We ran hybrid DFT (HSE06) on Li on Be's site in BeZnSi2As4 in I-4 and found that its acceptor ionization energy (−1/0) is 0.05 eV and its E_c − ε(−1/0) is 1.71 eV. We ran DFT (r2SCAN) on tetragonal Al8Cu4Ce in No. 139 and found that its ΔH_f is -0.34 eV atom⁻¹. We ran DFT (r2SCAN) on orthorhombic NiMnAs2 in No. 31 and found that its ΔH_f is -0.32 eV atom⁻¹. When hexagonal Ta3RuS6 in No. 182 is calculated with DFT (r2SCAN), the density of states at the Fermi level with spin-orbit coupling is 0.36 per eV per atom and the binding energy per atom relative to free atoms (SOC included) is 5.76 eV atom⁻¹. We ran WC on YRhSi in P4/nmm and found that its N(E) within ~0.4 eV of E_F is 0.677 states/eV per atom. We ran DFT (PBEsol) on monoclinic AlIn3Sb3As in No. 8 (-0.5% axial strain in the [100] direction) and found that its E_strain is 0.153 meV per atom and its uniaxial stress (+ tensile, − compressive) is -0.299 GPa. We ran hybrid DFT (HSE06) on tetragonal PbPd5Ge in No. 123 and found that its bulk elastic modulus is 149 GPa. We ran DFT (r2SCAN) on tetragonal RuFeCaB2 in No. 119 and found that its wavelength at the reflectance minimum is 460 nm and its reflectance R(λ_dip) is 32 %. When orthorhombic TaGaBi2O7 in No. 74 is calculated with DFT (r2SCAN), the C11 is 275 GPa, the C12 is 135 GPa, the C13 is 133 GPa, the C22 is 305 GPa, the C23 is 113 GPa and the C33 is 295 GPa. When a defect pair of chlorine at the tellurium position and gallium at the cadmium position (Cl_Te–Ga_Cd) in zinc blende CdTe in No. 216 is calculated with DFT (r2SCAN), the ε(0/+2) − E_v is 0.68 eV. When tetragonal Fe4MnHf5 in No. 123 is calculated with DFT (r2SCAN), the absolute local spin moment on Mn including SOC is 2.95 μ_B. We ran DFT (r2SCAN) on β-Hf2O9P2 and found that its ε_s is 9.9. When trigonal Al2La6SiSe14 in No. 143 is calculated with r²SCAN+rVV10, the ΔH_f is -1.85 eV atom⁻¹. When tetragonal Ga2ZnSe4 in No. 111 is calculated with r²SCAN+SOC, the intrinsic Seebeck coefficient along the a axis at 900 K is -555 uV/K and the intrinsic c-axis thermopower at 900 K is -664 uV/K. When monoclinic Sn5S6 in No. 12 is calculated with r²SCAN+rVV10, the rate of change of the top mode's frequency with pressure is 5.7 cm-1/GPa, the Gruneisen parameter of the highest phonon mode is 1.20, the minimum mode Grüneisen parameter γ_min (ω ≥ 50 cm-1) is -0.24 and the volumetric elastic modulus is 46 GPa. When triclinic TiRbBr3(010) surface in No. 2 (RbBr termination above 2 Br) is calculated with r²SCAN+U+rVV10, the surface energy per unit area is 0.18 J/m^2. When CaLaRhCu in Amm2 is calculated with DFT (r2SCAN), the electric field gradient V_zz at Ca is -1.11 ×10²¹ V/m², the EFG asymmetry (Ca) is 0.22, the magnitude of the Ca quadrupole coupling constant is 1.10 MHz, the highest ν_NQR(Ca) is 0.234 MHz, the electric field gradient V_zz at La is -3.28 ×10²¹ V/m² and the EFG asymmetry (La) is 0.06. We ran DFT (r2SCAN) on calcium at the magnesium position (Ca_Mg) in orthorhombic RhMg2Sr in No. 63 (1 of 16 replaced) and found that its ΔE_sub is 0.34 eV. We ran DFT (r2SCAN) on tetragonal InCuPd2 in No. 123 and found that its ΔH_f is -0.43 eV atom⁻¹. When YS2 (phase not stated) is measured, the density is 4.35 g/cm³ (x-ray). We ran DFT (r2SCAN) on monoclinic YS2 in No. 12 and found that its hull distance is 3 meV per atom, its cohesive energy is 5.35 eV atom⁻¹ and its ρ is 3.69 g/cc. When rhombohedral Al2Cd3Se6 in No. 146 is calculated with DFT (PBEsol), the ΔH_f is -0.66 eV atom⁻¹. We ran r²SCAN+rVV10 on the Pt(001)/MgGa2O4(001) interface (remark: this method failed a lab check: a work of adhesion's change between two substrates) and found that its ideal work of separation is 1.13 J/m^2, its work of adhesion (capped at twice the metal surface energy) is 1.13 J/m^2 and its Young's contact angle is 123 °. We ran DFT (r2SCAN) on nisbite (NiSb2) and found that its C44 is 39.6 GPa, its C55 is 58.8 GPa and its C66 is 70.3 GPa. We ran r²SCAN+U on Hg2Mn3O8 in C2/m (at 600 K) and found that its lattice component of thermal conductivity (κ_l) is 2.8 W/m-K, its isotopically pure κ_ph is 2.8 W/m-K, its lattice thermal conductivity of a polycrystal with 100 nm grains is 2.4 W/m-K, its lattice thermal diffusivity is 0.87 mm²/s, its isochoric volumetric heat capacity is 3.27 MJ/(m³ K) and its heat-capacity-weighted anharmonic phonon linewidth as a percentage of frequency is 3.2. We ran r²SCAN+rVV10 on monoclinic NpNa2K2S4 in No. 12 and found that its m*_h,b is 2.2 m₀, its hole effective mass at 12 degrees from the direction perpendicular to the ab plane is 20 m₀ and its m_h* (12° from a) is 40 m₀. When Au2SnMoS6 in P21/m is calculated with r²SCAN+rVV10, the largest local moment is 0.73 μ_B, the magnetisation μ_0M is 0.00 T and the spin polarization ratio at the Fermi energy (absolute value) is 0.00 %. We ran DFT (PBEsol) on trigonal VTaN2 in No. 157 and found that its bulk elastic modulus is 309 GPa. We ran DFT (PBEsol) on Nb3CrZn2C in Fd-3m and found that its bulk elastic modulus is 183 GPa. When Cu2Ir in Cmcm is calculated with DFT (PBEsol), the bulk elastic modulus is 217 GPa. When orthorhombic IrF4 in No. 43 (biaxial ε_∥ = +0.5%, (100) plane) is calculated with DFT (PBEsol), the N(E) within ~0.2 eV of E_F is 0.701 states/eV per atom, the spin polarisation in the vicinity of the Fermi level is -89.79 %, the highest spin moment of any atom is 0.657 μ_B, the E_strain is -0.082 meV per atom and the mean in-plane normal stress in the tension-positive convention is 0.255 GPa. We ran DFT (r2SCAN) on triclinic W2CuYO8 in No. 2 and found that its C44 is 54.7 GPa, its C55 is 58.5 GPa, its C66 is 58.5 GPa, its C14 is 11.4 GPa, its C15 is 19.3 GPa and its C16 is -10.6 GPa. When hexagonal Cr3S4 in No. 176 is calculated with DFT (r2SCAN), the free-carrier plasma frequency is 1.58 eV, the root-mean-square Fermi velocity is 1.96 ×10⁵ m/s, the ρ_0 × λ is 42.8 ×10⁻¹⁶ Ω m², the minimum plasma energy ħω_p is 1.28 eV, the largest principal value of ω_p is 2.05 eV and the product of bulk resistivity and mean free path (ρ_0λ) along the optimal axis is 28.3 ×10⁻¹⁶ Ω m².